[r2SCAN+rVV10] Pd2AuBi in Pmma: net spin moment = 0.00 Bohr magnetons per atom
[MS0] Cs₂LiVI₆ in P3̄m1, uniaxially strained by +3% along [0001]: net spin moment = 0.20 Bohr magnetons per atom
[r2SCAN+rVV10] Tl₃Ce₃ZrSe₈ in R3̄m: net spin moment = 0.20 Bohr magnetons per atom
[r2SCANh] Mg₁₂BeS₁₃ in R3: net spin moment = 0.00 Bohr magnetons per atom
[PBEsol+U] Gd₂B₃C₂ in Cmmm: net spin moment = 2.05 Bohr magnetons per atom
[r2SCAN] YbIrGe in Pnma: net spin moment = 0.00 Bohr magnetons per atom
[r2SCAN+U] spinel CdCr2O4 in Fd-3m: net spin moment = 0.86 Bohr magnetons per atom
[r2SCAN] FePd6In in P4/mmm: net spin moment = 0.57 Bohr magnetons per atom
[r2SCAN+rVV10] BiInS₂ in P2₁/m: net spin moment = 0.00 Bohr magnetons per atom
[r2SCAN] BaRu(AsO₄)₂ in P3̄: net spin moment = 0.17 Bohr magnetons per atom
[r2SCAN] FeCoNiIr in Pmmm: net spin moment = 1.57 Bohr magnetons per atom
[PBEsol] Ta₄V₂MnFe in P4/mmm: net spin moment = 0.02 Bohr magnetons per atom